r2SCAN+rVV10 run on HfAcCsS4 (P21/m) finished: occupation n_3p per S atom = 4.7, occupied S 3p band center relative to the valence band maximum = -1.36 eV